According to r²SCAN, tetragonal BaPt4Au8 [No. 139] has a Ba 5d contribution to N(EF) in states per eV per Ba atom of 0.19, a Pt 5d contribution to N(EF) in states per eV per Pt atom of 0.62 and an Au 5d contribution to N(EF) in states per eV per Au atom of 0.15.
At the r²SCAN level, monoclinic Ni8GeAs2 [No. 12] shows a Ni 3d contribution to N(EF) in states per eV per Ni atom of 0.60, a Ge 4s contribution to N(EF) in states per eV per Ge atom of 0.053, a Ge 4p contribution to N(EF) in states per eV per Ge atom of 0.24, an As 4s contribution to N(EF) in states per eV per As atom of 0.037 and an As 4p contribution to N(EF) in states per eV per As atom of 0.32.
According to r²SCAN, tetragonal MgTi2Pt3 [No. 123] has a Ti 3d contribution to N(EF) in states per eV per Ti atom of 0.81 and a Pt 5d contribution to N(EF) in states per eV per Pt atom of 0.18.
According to r²SCAN, tetragonal ScRhIrSn [No. 119] has a Sc 3d contribution to N(EF) in states per eV per Sc atom of 0.22, a Rh 4d contribution to N(EF) in states per eV per Rh atom of 0.23, an Ir 5d contribution to N(EF) in states per eV per Ir atom of 0.19, a Sn 5s contribution to N(EF) in states per eV per Sn atom of 0.021 and a Sn 5p contribution to N(EF) in states per eV per Sn atom of 0.17.
At the r2SCAN+rVV10 level, rhombohedral SrCaIrGa [No. 160] shows a Sr 4d contribution to N(EF) in states per eV per Sr atom of 0.56, a Ca 3d contribution to N(EF) in states per eV per Ca atom of 0.35, an Ir 5d contribution to N(EF) in states per eV per Ir atom of 0.43, a Ga 4s contribution to N(EF) in states per eV per Ga atom of 0.073 and a Ga 4p contribution to N(EF) in states per eV per Ga atom of 0.56.
According to r²SCAN, Y2Ni5Ga4 [Fmmm] has an Y 4d contribution to N(EF) in states per eV per Y atom of 0.70, a Ni 3d contribution to N(EF) in states per eV per Ni atom of 0.56, a Ga 4s contribution to N(EF) in states per eV per Ga atom of 0.034 and a Ga 4p contribution to N(EF) in states per eV per Ga atom of 0.40.
According to r²SCAN, monoclinic Sc3AsOS [No. 11] has a Sc 3d contribution to N(EF) in states per eV per Sc atom of 0.69, an As 4s contribution to N(EF) in states per eV per As atom of 0.005, an As 4p contribution to N(EF) in states per eV per As atom of 0.088, an O 2p contribution to N(EF) in states per eV per O atom of 0.046 and a S 3p contribution to N(EF) in states per eV per S atom of 0.050.
At the r²SCAN level, orthorhombic ZrFe4Si2 [No. 58] shows a Zr 4d contribution to N(EF) in states per eV per Zr atom of 0.66, a Fe 3d contribution to N(EF) in states per eV per Fe atom of 0.58 and a Si 3p contribution to N(EF) in states per eV per Si atom of 0.23.
According to r²SCAN, orthorhombic Zn13Al3 [No. 38] has a Zn 3d contribution to N(EF) in states per eV per Zn atom of 0.009 and an Al 3p contribution to N(EF) in states per eV per Al atom of 0.25.
At the r²SCAN level, SrAuGa6 [P4/mmm] shows a Sr 4d contribution to N(EF) in states per eV per Sr atom of 0.27, an Au 5d contribution to N(EF) in states per eV per Au atom of 0.069, a Ga 4s contribution to N(EF) in states per eV per Ga atom of 0.066 and a Ga 4p contribution to N(EF) in states per eV per Ga atom of 0.25.
According to r²SCAN, hexagonal Gd5Rh3 [No. 193] has a Gd 5d contribution to N(EF) in states per eV per Gd atom of 0.64, a Gd 4f contribution to N(EF) in states per eV per Gd atom of 0.019 and a Rh 4d contribution to N(EF) in states per eV per Rh atom of 0.22.
According to r²SCAN, ScPd5 [P-62m] has a Sc 3d contribution to N(EF) in states per eV per Sc atom of 0.17 and a Pd 4d contribution to N(EF) in states per eV per Pd atom of 0.31.
According to r²SCAN, rhombohedral Co3Ni3Si2 [No. 160] has a Co 3d contribution to N(EF) in states per eV per Co atom of 0.98, a Ni 3d contribution to N(EF) in states per eV per Ni atom of 1.04 and a Si 3p contribution to N(EF) in states per eV per Si atom of 0.24.
At the r²SCAN level, hexagonal Sc3NiPd2Sn3 [No. 189] shows a Sc 3d contribution to N(EF) in states per eV per Sc atom of 0.32, a Ni 3d contribution to N(EF) in states per eV per Ni atom of 0.25, a Pd 4d contribution to N(EF) in states per eV per Pd atom of 0.091, a Sn 5s contribution to N(EF) in states per eV per Sn atom of 0.033 and a Sn 5p contribution to N(EF) in states per eV per Sn atom of 0.14.
At the r²SCAN level, monoclinic HfTaPt4 [No. 12] shows a Hf 5d contribution to N(EF) in states per eV per Hf atom of 0.30, a Ta 5d contribution to N(EF) in states per eV per Ta atom of 0.37 and a Pt 5d contribution to N(EF) in states per eV per Pt atom of 0.11.
According to r²SCAN, tetragonal Y2AgAl8 [No. 123] has an Y 4d contribution to N(EF) in states per eV per Y atom of 0.47, an Ag 4d contribution to N(EF) in states per eV per Ag atom of 0.084 and an Al 3p contribution to N(EF) in states per eV per Al atom of 0.23.
According to r²SCAN, orthorhombic Hf2PdPt5 [No. 55] has a Hf 5d contribution to N(EF) in states per eV per Hf atom of 0.033, a Pd 4d contribution to N(EF) in states per eV per Pd atom of 0.021 and a Pt 5d contribution to N(EF) in states per eV per Pt atom of 0.021.
According to r²SCAN, orthorhombic BaRu3Sn6 [No. 63] has a Ba 5d contribution to N(EF) in states per eV per Ba atom of 0.25, a Ru 4d contribution to N(EF) in states per eV per Ru atom of 0.78, a Sn 5s contribution to N(EF) in states per eV per Sn atom of 0.025 and a Sn 5p contribution to N(EF) in states per eV per Sn atom of 0.20.
According to r2SCAN+rVV10, monoclinic Hg2USe2 [No. 12] has a Hg 5d contribution to N(EF) in states per eV per Hg atom of 0.005, a U 6d contribution to N(EF) in states per eV per U atom of 0.19, a U 5f contribution to N(EF) in states per eV per U atom of 1.16 and a Se 4p contribution to N(EF) in states per eV per Se atom of 0.098.
According to r²SCAN, ScHf2Ni2 [P4/mbm] has a Sc 3d contribution to N(EF) in states per eV per Sc atom of 1.05, a Hf 5d contribution to N(EF) in states per eV per Hf atom of 0.92 and a Ni 3d contribution to N(EF) in states per eV per Ni atom of 0.38.
At the r2SCAN+U level, trigonal Ba3Fe2PtO9 [No. 164] shows a Ba 5d contribution to N(EF) in states per eV per Ba atom of 0.054, a Fe 3d contribution to N(EF) in states per eV per Fe atom of 0.035, a Pt 5d contribution to N(EF) in states per eV per Pt atom of 1.14 and an O 2p contribution to N(EF) in states per eV per O atom of 0.28.
At the r2SCAN+rVV10 level, orthorhombic FrYbMnSe3 [No. 63] shows an Yb 5d contribution to N(EF) in states per eV per Yb atom of 0.033, an Yb 4f contribution to N(EF) in states per eV per Yb atom of 2.21, a Mn 3d contribution to N(EF) in states per eV per Mn atom of 0.19 and a Se 4p contribution to N(EF) in states per eV per Se atom of 0.30.
At the r²SCAN level, AgPt2Se4 [Fd-3m] shows an Ag 4d contribution to N(EF) in states per eV per Ag atom of 0.070, a Pt 5d contribution to N(EF) in states per eV per Pt atom of 0.78 and a Se 4p contribution to N(EF) in states per eV per Se atom of 0.53.
At the r²SCAN level, BaRh3BAs [Cmcm] shows a Ba 5d contribution to N(EF) in states per eV per Ba atom of 0.16, a Rh 4d contribution to N(EF) in states per eV per Rh atom of 0.25, a B 2p contribution to N(EF) in states per eV per B atom of 0.11, an As 4s contribution to N(EF) in states per eV per As atom of 0.008 and an As 4p contribution to N(EF) in states per eV per As atom of 0.33.